| compound | space group | method | remark | result |
|---|---|---|---|---|
| CuScSe2 | C2/m | r²SCAN | - | cell volume (Z = 4) 332.2 Å³ |
| Rh₄La₂CaSb₃ | No. 115 | r²SCAN | - | unit cell volume 221.2 Å³; number of formula units Z 1 |
| TiSe₂ | No. 122 | PW91 | - | conventional cell volume 366.8 Å³; number of atoms in the cell 12; volume per atom 30.57 Å³ |
| H₃SBr | No. 160 | vdW-DF3-opt1 | doubtful: it relaxed to a cell whose proportions differ from the given one's by over 8% | conventional cell volume (hexagonal axes, Z = 3) 218.8 Å³; volume per atom 14.58 Å³ |
| AgAlTe2 | I-42d | optPBE-vdW | - | unit-cell volume 508.8 Å³; number of atoms in the cell 16 |
| BaCa2Ti3O9 | Cmmm | rigid-ion Morse (force field) | - | volume of the conventional unit cell 356.1 Å³; number of formula units Z 2 |
| wurtzite BN | - | non-SCC DFTB+LJ (tight binding) | - | conventional cell volume (4 atoms) 26.56 Å³ |
| Mn₂CaSb₂ | No. 164 | GGA-PBEsol | - | unit-cell volume (5 atoms) 121.0 Å³ |
| CdSeS | No. 198 | r2SCAN+rVV10 | - | conventional cell volume (12 atoms) 271.8 Å³ |
| BaPt3Be2 | P6/mmm | r²SCAN | - | volume of the conventional unit cell (Z = 1) 97.80 Å³ |
| L12 Pd3Sn | Pm-3m | RPBE | - | volume of the unit cell (4 atoms) 67.64 Å³; volume per atom 16.91 Å³ |
| Nb8AsP7 | Cmm2 | N12 | - | volume of the unit cell 490.8 Å³; number of formula units Z 2; volume per atom 15.34 Å³ |
| Zn₄SSeTe₂ | No. 156 | LDA | - | conventional cell volume (8 atoms) 186.1 Å³ |
| pyrite-type PtP₂ | - | r²SCAN | - | volume of the conventional unit cell 187.7 Å³; number of atoms in the cell 12; volume per atom 15.64 Å³ |
| Sn2P2S6 | Pc | r2SCAN+rVV10 | - | unit-cell volume 467.0 Å³; number of atoms in the cell 20; volume per atom 23.35 Å³ |
| AlAu₂Zn | No. 123 | r²SCAN | - | unit cell volume 63.28 Å³; number of atoms in the cell 4 |
| BaLiF₃ | No. 221 | r²SCAN | - | volume of the conventional unit cell 63.88 Å³; number of atoms in the cell 5 |
| Nb₂Ti₅N₇ | No. 12 | GGA-PBE | - | cell volume V 278.6 Å³; number of atoms in the cell 28 |
| Ba₃GeS₂O₃ | No. 160 | MACE-MPA-0 (machine-learned potential) | - | unit cell volume (hexagonal axes) 668.1 Å³; number of formula units Z 3 |
| Ba₃Sb₂P | No. 189 | r²SCAN | - | conventional cell volume (12 atoms) 479.6 Å³; volume per atom 39.97 Å³ |
| MoHf₂N₃ | No. 71 | r²SCAN | - | unit-cell volume 133.8 Å³; number of formula units Z 2 |
| BaCu₄TiO₁₇P₄ | No. 90 | r2SCAN+U | - | cell volume (54 atoms) 659.3 Å³; volume per atom 12.21 Å³ |
| Sn₅Si₃ | No. 38 | MACE-MPA-0 (machine-learned potential) | - | unit cell volume (16 atoms) 467.9 Å³ |
| Sm3Si2O8Cl | Pnma | r²SCAN | - | conventional cell volume (56 atoms) 793.0 Å³ |
| Cd3Se2Te | P3m1 | WC | - | cell volume V 364.1 Å³; number of formula units Z 2; volume per atom 30.34 Å³ |
| SnCd₄Te₅ | No. 166 | GGA-PBEsol | - | cell volume (hexagonal axes) 829.6 Å³; number of formula units Z 3 |
| Cs3MnI5 | I4/mcm | r2SCAN+U | - | volume of the conventional unit cell (Z = 4) 1770 Å³; volume per atom 49.16 Å³ |
| Ga₃AlCoRuSc₃ | No. 174 | r²SCAN | - | unit-cell volume (Z = 1) 148.3 Å³; volume per atom 16.47 Å³ |
| NpAgRbTe₃ | No. 63 | r2SCAN+rVV10 | - | conventional cell volume (24 atoms) 809.0 Å³ |
| Mg₂NF | No. 166 | PET-MAD-S 1.6 (machine-learned potential) | - | volume of the unit cell (hexagonal axes) 131.3 Å³; number of formula units Z 3; volume per atom 10.94 Å³ |
| Ti₂BaO₅ | No. 59 | r²SCAN | - | unit-cell volume 240.9 Å³; number of formula units Z 2 |
| AlScZr2 | P4mm | MS0 | - | unit cell volume (4 atoms) 86.28 Å³ |